Calculated properties

formula  space group  case  method  result  experiment
MgO  P3m1  -  r²SCAN  mean Bader basin volume (Mg) 5.1 Å³; mean Bader basin volume (O) 18.6 Å³  -
VCoIr6  P4/mmm  -  r²SCAN  electrons per atom (filled shells, V 3d) 3.8; band centre from the Fermi level (filled shells, V 3d) -2.53 eV; electrons per atom (filled shells, Co 3d) 7.6; band centre from the Fermi level (filled shells, Co 3d) -2.94 eV; electrons per atom (filled shells, Ir 5d) 7.9; band centre from the Fermi level (filled shells, Ir 5d) -3.66 eV  -
yttrium(III) oxide (Y2O3)  R-3c  at a temperature of 300 K  r²SCAN  lattice thermal conductivity (a) 13 W/(m K); lattice thermal conductivity (b) 13 W/(m K); lattice thermal conductivity (c) 12 W/(m K)  Y2O3 (Ia-3): thermal conductivity = 14 W/(m K) (293 K); Y2O3 (cubic, Ia-3): thermal conductivity = 14 W/(m K) (polycrystal, 300 K)
La2Ni4Cu5  Fmmm  -  r²SCAN  resistivity times mean free path along worst axis 25.3 ×10⁻¹⁶ Ω m²  -
Ca3NdTbTe3Se2  R3m  -  r²SCAN  energy of formation -1.95 eV/atom  -
BaCa6Mg6  Immm  -  r²SCAN  absorption of a small sphere in water (400 to 700 nm) 46 μm²/μm³; absorption of a small sphere in water (700 to 1350 nm) 3.9 μm²/μm³  -
Na2AsI5  Cm  -  r2SCAN+rVV10  mean Bader basin volume (Na) 11.1 Å³; mean Bader basin volume (As) 19.5 Å³; mean Bader basin volume (I) 53.2 Å³  -
tetragonal Nb4N3  -  at a temperature of 600 K  r²SCAN  frequency below which heat is carried (50%) 147 cm-1; frequency below which heat is carried (90%) 511 cm-1  -
Hf3SiC(001) slab  Cmcm  -  r²SCAN  surface energy 2.38 J/m2  -
platinum(IV) sulfide (PtS2)  R-3m  negative charge carriers (e⁻)  HSE06 + spin-orbit coupling  highest power factor over relaxation time (300 K) 28 ×10¹⁰ W/(m K² s); highest power factor over relaxation time (600 K) 90 ×10¹⁰ W/(m K² s); highest power factor over relaxation time (900 K) 140 ×10¹⁰ W/(m K² s)  -
CaScAg4  Cmmm  -  r²SCAN  quadrupole coupling size (Sc) 0.768 MHz; highest NQR line (Sc) 0.154 MHz  -
γ''-NbNi3  -  +2% [001] uniaxial strain, lateral dimensions fixed  HSE06  lowest optical phonon at the zone centre (negative if imaginary) 171.3 cm⁻¹  -
GeV4Te8  F-43m  -  r2SCAN+rVV10  net moment 0.57 μB/atom  -
Ir2PtB2  I4/mmm  -  r²SCAN  states at Fermi level with spin-orbit coupling 0.40 per eV per atom; cohesive energy with spin-orbit coupling 6.26 eV/atom  -
Sn2Si5C  Cmm2  -  HSE12s  volume 20.2 Å³/atom  -
Ca2CoIr2  Immm  -  r²SCAN  calculated band gap 0.00 eV  -